Simulation summary

Ba2BeN2 (space group #139) by r2SCAN -> Be NQCC (absolute value) 2.09 MHz, highest ν_NQR(Be) 1.05 MHz, EFG tensor eigenvalue Vzz for N -1.17 ×10²¹ V/m², η of the EFG at N 0.00, N NQCC (absolute value) 0.581 MHz, highest ν_NQR(N) 0.435 MHz